Computed values

We ran r2SCAN meta-GGA on ThCr2Si2-type SrPd2Sb2 and found that its width of the spectral range with hyperbolic behavior is 0.00 eV, its chroma C* is 3, its lightness L* is 72, its CIE a* is 2, its b* value is -1 and its lowest principal plasma energy is 4.63 eV.

We ran r2SCAN meta-GGA on Sr2AuSi3 (Fmmm) and found that its width of the spectral range with hyperbolic behavior is 0.00 eV, its chroma C* is 4, its lightness L* is 70, its CIE a* is -2, its b* value is -3 and its lowest principal plasma energy is 1.37 eV.

We ran r2SCAN meta-GGA on hexagonal niobium monocarbide (P6_3/mmc) and found that its width of the spectral range with hyperbolic behavior is 0.00 eV, its chroma C* is 7, its lightness L* is 74, its CIE a* is 6, its b* value is 5 and its lowest principal plasma energy is 3.69 eV.

We ran r2SCAN meta-GGA on cubic LiCuAl2 (Fm-3m) and found that its width of the spectral range with hyperbolic behavior is 0.00 eV, its chroma C* is 4, its lightness L* is 84, its CIE a* is 0.00, its b* value is -4 and its lowest principal plasma energy is 5.82 eV.

When tetragonal Li2Au (I4/mcm) is calculated with r2SCAN meta-GGA, the width of the spectral range with hyperbolic behavior is 0.00 eV, the chroma C* is 6, the lightness L* is 89, the CIE a* is 0.00, the b* value is 6 and the lowest principal plasma energy is 5.14 eV.

When RbCdIn6 (P4/mmm) is calculated with r2SCAN+rVV10, the width of the spectral range with hyperbolic behavior is 0.00 eV, the chroma C* is 2, the lightness L* is 84, the CIE a* is 1, the b* value is 2 and the lowest principal plasma energy is 2.50 eV.

We ran r2SCAN meta-GGA on CaZnGe (P-6m2) and found that its width of the spectral range with hyperbolic behavior is 0.01 eV, its chroma C* is 9, its lightness L* is 78, its CIE a* is -5, its b* value is 7 and its lowest principal plasma energy is 1.26 eV.

We ran r2SCAN+rVV10 on CaBeAs2 (P4/nmm) and found that its width of the spectral range with hyperbolic behavior is 1.69 eV, its chroma C* is 17, its lightness L* is 61, its CIE a* is 15, its b* value is 9 and its lowest principal plasma energy is 0.48 eV.

We ran r2SCAN meta-GGA on tetragonal ThNi2P2 (P4/nmm) and found that its width of the spectral range with hyperbolic behavior is 0.00 eV, its chroma C* is 6, its lightness L* is 76, its CIE a* is 0.00, its b* value is 6 and its lowest principal plasma energy is 2.64 eV.

We ran r2SCAN meta-GGA on tetragonal Sc2ZrS4 (P4/mmm) and found that its width of the spectral range with hyperbolic behavior is 0.00 eV, its chroma C* is 8, its lightness L* is 52, its CIE a* is -1, its b* value is -8 and its lowest principal plasma energy is 4.85 eV.

When trigonal Ba3Pt2Zn2As4 (P-3m1) is calculated with r2SCAN+rVV10, the width of the spectral range with hyperbolic behavior is 0.41 eV, the chroma C* is 6, the lightness L* is 65, the CIE a* is 3, the b* value is 5 and the lowest principal plasma energy is 0.27 eV.

We ran r2SCAN meta-GGA on Heusler Pd2TiSn and found that its width of the spectral range with hyperbolic behavior is 0.00 eV, its chroma C* is 7, its lightness L* is 75, its CIE a* is -5, its b* value is 5 and its lowest principal plasma energy is 3.75 eV.

We ran r2SCAN+rVV10 on BiSbTe (P4/nmm) and found that its width of the spectral range with hyperbolic behavior is 0.08 eV, its chroma C* is 2, its lightness L* is 87, its CIE a* is -1, its b* value is -2 and its lowest principal plasma energy is 0.57 eV.

When cubic MgRhCuSn (F-43m) is calculated with r2SCAN+rVV10, the width of the spectral range with hyperbolic behavior is 0.00 eV, the chroma C* is 15, the lightness L* is 65, the CIE a* is -4, the b* value is -14 and the lowest principal plasma energy is 6.91 eV.

When AuSn3Sb6 (R-3m) is calculated with r2SCAN meta-GGA, the width of the spectral range with hyperbolic behavior is 0.00 eV, the chroma C* is 0.00, the lightness L* is 95, the CIE a* is 0.00, the b* value is 0.00 and the lowest principal plasma energy is 6.33 eV.

When tetragonal SrPdSn3 (I4mm) is calculated with r2SCAN meta-GGA, the width of the spectral range with hyperbolic behavior is 0.00 eV, the lightness L* is 80 and the lowest principal plasma energy is 3.87 eV.